Computed values

| formula | space group | theory | result |
|---|---|---|---|
| Au2 Ca3 Sn4 | C2/m | r2SCAN meta-GGA | Au 5d orbital occupancy per atom 9.7; occupied Au 5d band center relative to the Fermi level -5.25 eV; Sn 5s orbital occupancy per atom 1.6; occupied Sn 5s band center relative to the Fermi level -7.97 eV; Sn 5p orbital occupancy per atom 3.3; occupied Sn 5p band center relative to the Fermi level -3.26 eV |
| NbPd6In | P4/mmm | r2SCAN meta-GGA | Nb 4d orbital occupancy per atom 3.9; occupied Nb 4d band center relative to the Fermi level -3.60 eV; Pd 4d orbital occupancy per atom 9.3; occupied Pd 4d band center relative to the Fermi level -3.41 eV; In 5s orbital occupancy per atom 1.2; occupied In 5s band center relative to the Fermi level -6.14 eV |
| Au5 Ga2 Zn2 | C2/m | r2SCAN meta-GGA | Au 5d orbital occupancy per atom 9.7; occupied Au 5d band center relative to the Fermi level -4.98 eV; Zn 3d orbital occupancy per atom 10; occupied Zn 3d band center relative to the Fermi level -7.55 eV; Ga 4s orbital occupancy per atom 1.4; occupied Ga 4s band center relative to the Fermi level -6.48 eV |
| TlCoNbS3 | P21/m | r2SCAN meta-GGA | Tl 6s orbital occupancy per atom 1.8; Tl 6s-band center vs. VBM (occupied states) -5.48 eV; Tl 6p orbital occupancy per atom 0.9; Co 3d orbital occupancy per atom 7.7; Co 3d-band center vs. VBM (occupied states) -2.40 eV; Nb 4d orbital occupancy per atom 4.0 |
| Ag5 Al7 La1 | Imm2 | r2SCAN meta-GGA | La 5d orbital occupancy per atom 2.6; occupied La 5d band center relative to the Fermi level -2.34 eV; La 4f orbital occupancy per atom 0.1; occupied La 4f band center relative to the Fermi level -1.92 eV; Ag 4d orbital occupancy per atom 9.7; occupied Ag 4d band center relative to the Fermi level -5.94 eV |
| Zr2AlGe3 | Amm2 | r2SCAN meta-GGA | Zr 4d orbital occupancy per atom 3.3; occupied Zr 4d band center relative to the Fermi level -2.31 eV; Al 3p orbital occupancy per atom 2.0; occupied Al 3p band center relative to the Fermi level -3.68 eV; Ge 4s orbital occupancy per atom 1.3; occupied Ge 4s band center relative to the Fermi level -8.71 eV |
| Ca1 Cd2 Pt1 | Pnma | r2SCAN meta-GGA | Pt 5d orbital occupancy per atom 9.5; occupied Pt 5d band center relative to the Fermi level -3.04 eV; Cd 4d orbital occupancy per atom 10; occupied Cd 4d band center relative to the Fermi level -9.07 eV |
| Cr1 Cu1 Hf1 S4 | Cm | r2SCAN meta-GGA | Cu 3d orbital occupancy per atom 9.7; Cu 3d-band center vs. VBM (occupied states) -1.81 eV; Cr 3d orbital occupancy per atom 4.7; Cr 3d-band center vs. VBM (occupied states) -2.49 eV; Hf 5d orbital occupancy per atom 2.6; S 3p orbital occupancy per atom 4.7 |
| copper indium disulfide | P3m1 | r2SCAN meta-GGA | Cu 3d orbital occupancy per atom 9.7; occupied Cu 3d band center relative to the Fermi level -2.18 eV; In 5s orbital occupancy per atom 1.0; occupied In 5s band center relative to the Fermi level -7.83 eV; In 5p orbital occupancy per atom 1.5; S 3p orbital occupancy per atom 4.7 |
| Cl1 O4 Rb1 S1 Zn1 | P2₁/c | r2SCAN meta-GGA | Rb 4p orbital occupancy per atom 6.0; Rb 4p-band center vs. VBM (occupied states) -7.91 eV; Zn 3d orbital occupancy per atom 10; Zn 3d-band center vs. VBM (occupied states) -4.08 eV; S 3p orbital occupancy per atom 1.2; S 3p-band center vs. VBM (occupied states) -5.98 eV |
| Ca1 O6 P2 Tl2 | R3̄m | r2SCAN meta-GGA | Tl 6s orbital occupancy per atom 1.9; Tl 6s-band center vs. VBM (occupied states) -3.05 eV; Tl 6p orbital occupancy per atom 0.5; Tl 6p-band center vs. VBM (occupied states) -3.22 eV; P 3p orbital occupancy per atom 1.5; P 3p-band center vs. VBM (occupied states) -5.46 eV |
| Cu15 Pd2 Y2 | R3̄m | r2SCAN meta-GGA | Y 4d orbital occupancy per atom 2.1; occupied Y 4d band center relative to the Fermi level -2.98 eV; Pd 4d orbital occupancy per atom 9.5; occupied Pd 4d band center relative to the Fermi level -3.21 eV; Cu 3d orbital occupancy per atom 9.8; occupied Cu 3d band center relative to the Fermi level -3.11 eV |
| As4 Cu1 La2 Pt3 | P4̄m2 | r2SCAN meta-GGA | Cu 3d orbital occupancy per atom 9.7; occupied Cu 3d band center relative to the Fermi level -3.24 eV; As 4s orbital occupancy per atom 1.6; occupied As 4s band center relative to the Fermi level -11.81 eV; As 4p orbital occupancy per atom 3.6; occupied As 4p band center relative to the Fermi level -4.40 eV |
| C₁₄H₄N₂O₈Pb₂ | C2/c | r2SCAN+rVV10 | Pb 6s orbital occupancy per atom 1.9; Pb 6s-band center vs. VBM (occupied states) -4.99 eV; Pb 6p orbital occupancy per atom 0.9; Pb 6p-band center vs. VBM (occupied states) -3.20 eV; C 2p orbital occupancy per atom 2.4; C 2p-band center vs. VBM (occupied states) -5.32 eV |
| Sb1 Sc3 | Pmmn | r2SCAN meta-GGA | Sc 3d orbital occupancy per atom 2.0; occupied Sc 3d band center relative to the Fermi level -1.39 eV; Sb 5s orbital occupancy per atom 1.5; occupied Sb 5s band center relative to the Fermi level -10.33 eV; Sb 5p orbital occupancy per atom 3.9; occupied Sb 5p band center relative to the Fermi level -3.77 eV |
| Br8 In3 Tl1 | C2/m | r2SCAN+rVV10 | Br 4p orbital occupancy per atom 5.3; Br 4p-band center vs. VBM (occupied states) -1.86 eV |
| Y2Pd15Ag2 | R-3m | r2SCAN meta-GGA | Y 4d orbital occupancy per atom 1.7; occupied Y 4d band center relative to the Fermi level -2.63 eV; Pd 4d orbital occupancy per atom 9.3; occupied Pd 4d band center relative to the Fermi level -2.61 eV; Ag 4d orbital occupancy per atom 9.8; occupied Ag 4d band center relative to the Fermi level -4.35 eV |
| Al4 La5 Mg4 | I4/m | r2SCAN meta-GGA | La 5d orbital occupancy per atom 2.3; occupied La 5d band center relative to the Fermi level -1.30 eV; La 4f orbital occupancy per atom 0.1; occupied La 4f band center relative to the Fermi level -0.84 eV; Al 3p orbital occupancy per atom 2.7; occupied Al 3p band center relative to the Fermi level -1.41 eV |
| V12Rh3Ga | Pmmm | r2SCAN meta-GGA | Ga 4p orbital occupancy per atom 2.7; occupied Ga 4p band center relative to the Fermi level -3.13 eV |
| Na2 Se4 Sn1 Zr1 | P2/m | r2SCAN+rVV10 | Zr 4d orbital occupancy per atom 2.6; Sn 5s orbital occupancy per atom 1.8; occupied Sn 5s band center relative to the Fermi level -5.90 eV; Sn 5p orbital occupancy per atom 1.7; Se 4p orbital occupancy per atom 4.8; occupied Se 4p band center relative to the Fermi level -3.38 eV |
| Na4PaNp3Se8 | R-3m | r2SCAN+rVV10 | Se 4p orbital occupancy per atom 4.7; occupied Se 4p band center relative to the Fermi level -3.73 eV |
| As1 La1 Rh1 | P6₃/mmc | r2SCAN meta-GGA | La 5d orbital occupancy per atom 2.0; occupied La 5d band center relative to the Fermi level -2.44 eV; La 4f orbital occupancy per atom 0.2; occupied La 4f band center relative to the Fermi level -1.53 eV; Rh 4d orbital occupancy per atom 8.4; occupied Rh 4d band center relative to the Fermi level -2.16 eV |
| C12H9Cl2N3O4 | P-1 | r2SCAN+rVV10 | C 2p orbital occupancy per atom 2.5; C 2p-band center vs. VBM (occupied states) -5.25 eV; H 1s orbital occupancy per atom 0.6; H 1s-band center vs. VBM (occupied states) -6.66 eV; O 2p orbital occupancy per atom 4.7; O 2p-band center vs. VBM (occupied states) -3.19 eV |
| Br6 Fr3 U1 | P2₁/c | r2SCAN+U | U 6d orbital occupancy per atom 1.7; U 5f orbital occupancy per atom 3.2; U 5f-band center vs. VBM (occupied states) -0.07 eV; Br 4p orbital occupancy per atom 5.6; Br 4p-band center vs. VBM (occupied states) -3.19 eV |
| ordered In₀.₅Ga₀.₅Sn | P4/mmm | r2SCAN meta-GGA | In 5s orbital occupancy per atom 1.4; occupied In 5s band center relative to the Fermi level -4.41 eV; In 5p orbital occupancy per atom 1.7; occupied In 5p band center relative to the Fermi level -4.28 eV; Ga 4s orbital occupancy per atom 1.5; occupied Ga 4s band center relative to the Fermi level -4.80 eV |
| As1 Fe1 O5 Zn1 | P2₁2₁2₁ | r2SCAN+U | As 4p orbital occupancy per atom 1.2; As 4p-band center vs. VBM (occupied states) -5.44 eV; O 2p orbital occupancy per atom 5.1; O 2p-band center vs. VBM (occupied states) -3.08 eV |
| Cu3Al14S24 | Cm | r2SCAN meta-GGA | Cu 3d orbital occupancy per atom 9.6; occupied Cu 3d band center relative to the Fermi level -1.88 eV; Al 3p orbital occupancy per atom 1.7; S 3p orbital occupancy per atom 4.7; occupied S 3p band center relative to the Fermi level -3.17 eV |
| Li2 N4 Si1 W1 | I4̄ | r2SCAN meta-GGA | W 5d orbital occupancy per atom 3.5; W 5d-band center vs. VBM (occupied states) -3.57 eV; Si 3p orbital occupancy per atom 1.0; Si 3p-band center vs. VBM (occupied states) -4.11 eV; N 2p orbital occupancy per atom 4.3; N 2p-band center vs. VBM (occupied states) -2.31 eV |
| Ir4 Sc3 Zr1 | R3̄m | r2SCAN meta-GGA | Sc 3d orbital occupancy per atom 1.8; occupied Sc 3d band center relative to the Fermi level -3.27 eV; Zr 4d orbital occupancy per atom 3.0; occupied Zr 4d band center relative to the Fermi level -3.72 eV; Ir 5d orbital occupancy per atom 8.1; occupied Ir 5d band center relative to the Fermi level -3.40 eV |
| Ga2 La3 Pd2 | Pbcm | r2SCAN meta-GGA | Ga 4s orbital occupancy per atom 1.2; occupied Ga 4s band center relative to the Fermi level -6.23 eV; Ga 4p orbital occupancy per atom 2.2; occupied Ga 4p band center relative to the Fermi level -1.72 eV |
| Ag1 In1 Mg1 Y1 | F4̄3m | r2SCAN meta-GGA | In 5p orbital occupancy per atom 2.9; occupied In 5p band center relative to the Fermi level -2.32 eV |
| copper(II) tetrachlorogallate | P2₁/c | r2SCAN+U+rVV10 | Cu 3d orbital occupancy per atom 9.3; Cu 3d-band center vs. VBM (occupied states) -3.23 eV; Ga 4s orbital occupancy per atom 0.9; Ga 4s-band center vs. VBM (occupied states) -7.66 eV; Ga 4p orbital occupancy per atom 1.5; Cl 3p orbital occupancy per atom 5.4 |